| Crystal | Symmetry | Method | Remark | Result |
|---|---|---|---|---|
| Ce2N2Se | P-3m1 | PET-OMat-S (machine-learned potential) | - | unit-cell volume 94.03 Å³; number of atoms in the cell 5 |
| B2Al2N3As | Cmm2, orthorhombic | LDA | - | unit-cell volume (16 atoms) 159.4 Å³ |
| NbTi2B6 | R-3m, rhombohedral | r²SCAN | - | unit-cell volume (hexagonal axes, Z = 3) 236.5 Å³; volume per atom 8.760 Å³ |
| CuMn2Sr2Sb4 | P4mm, tetragonal | r²SCAN | - | unit-cell volume 233.5 Å³; number of formula units Z 1 |
| WSrF6 | Fm-3m, cubic | MS-B86bl | - | unit-cell volume (Z = 4) 699.3 Å³ |
| TlKTe2 | I4/mcm, tetragonal | r2SCAN+D3(BJ) | - | unit-cell volume 550.6 Å³; number of atoms in the cell 16 |
| Hf3GeO8 | P-43m, cubic | HSE06 | - | unit-cell volume 127.6 Å³; number of atoms in the cell 12; volume per atom 10.63 Å³ |
| In2ScN3 | Cmc2_1, orthorhombic | PBE | - | unit-cell volume 371.4 Å³; number of formula units Z 4 |
| PbCdAsSb | Cc, monoclinic | r²SCAN | - | unit-cell volume 530.7 Å³; number of formula units Z 4 |
| LuCs3Br6 | R-3c, rhombohedral | r²SCAN | - | unit-cell volume (hexagonal axes, Z = 6) 2687 Å³; volume per atom 44.78 Å³ |
| NaLiSe2 | P63/mmc | PBEsol | - | unit-cell volume (8 atoms) 172.3 Å³ |
| InEr3N | Pm-3m, cubic | PBEsol | - | unit-cell volume 107.7 Å³; number of atoms in the cell 5; volume per atom 21.54 Å³ |
| In2Ga3O6N | Imm2 | r²SCAN | - | unit-cell volume 306.7 Å³; number of atoms in the cell 24; volume per atom 12.78 Å³ |
| Zr2Ni4AlSb | C2/m | SevenNet-l3i5 (machine-learned potential) | - | unit-cell volume (Z = 2) 247.2 Å³ |
| L21-AlNi2Ti | - | PBEsol | - | unit-cell volume (16 atoms) 197.8 Å³ |
| MoRu7 | Cmm2 | r2SCAN+SOC | - | unit-cell volume (16 atoms) 219.9 Å³; volume per atom 13.74 Å³ |
| Y3NbO7 | Cmmm | r²SCAN | - | unit-cell volume (Z = 2) 295.5 Å³; volume per atom 13.43 Å³ |
| Pb3SnTe2S2 | P4/mmm | MACE-MPA-0 (machine-learned potential) | - | unit-cell volume (8 atoms) 248.8 Å³; volume per atom 31.11 Å³ |
| ordered Cd0.8Hg0.2S0.8Se0.2 | Cm, monoclinic | r²SCAN | - | unit-cell volume (20 atoms) 523.3 Å³ |
| Zn2SSe | Cm | SevenNet-0 (machine-learned potential) | - | unit-cell volume 526.0 Å³; number of formula units Z 6 |
| ordered In0.5Ga0.5S | P-6m2, hexagonal | PBE+D3 | - | unit-cell volume (8 atoms) 196.0 Å³; volume per atom 24.50 Å³ |
| wurtzite-derived Mg2PN3 | - | r2SCAN+D4 | - | unit-cell volume (Z = 4) 256.4 Å³; volume per atom 10.68 Å³ |
| Pt2AgCu4Al3 | Cm | EAM (force field) | doubtful: it relaxed to a cell whose proportions differ from the given one's by over 8% | unit-cell volume (20 atoms) 299.0 Å³ |
| KRbAs2F8 | C2, monoclinic | PBEsol | - | unit-cell volume 434.3 Å³; number of formula units Z 2 |
| CoBiSe | Pmn2_1, orthorhombic | r²SCAN | - | unit-cell volume 119.9 Å³; number of formula units Z 2 |
| PtPdFe | P4/mmm, tetragonal | r²SCAN | - | unit-cell volume 171.5 Å³; number of formula units Z 4 |
| arsenic | C2/m, monoclinic | HSE06+D3(BJ) | - | unit-cell volume (4 atoms) 80.75 Å³ |
| vulcanite copper(II) telluride | - | AM05 | - | unit-cell volume (4 atoms) 95.32 Å³ |
| strontium dicarbide | C2/m, monoclinic | r²SCAN | - | unit-cell volume (Z = 8) 410.4 Å³ |
| ZnPbO3 | R-3 | HSE06 | - | unit-cell volume (hexagonal axes) 366.8 Å³; number of atoms in the cell 30 |
| MnEu2H6 | P-3m1, trigonal | r²SCAN | doubtful: it relaxed to a cell whose proportions differ from the given one's by over 8% | unit-cell volume 99.55 Å³; number of atoms in the cell 9 |
| CuAu-I ordered InGaAs2 | P-4m2 | PBE+D3 | - | unit-cell volume 104.0 Å³; number of formula units Z 1 |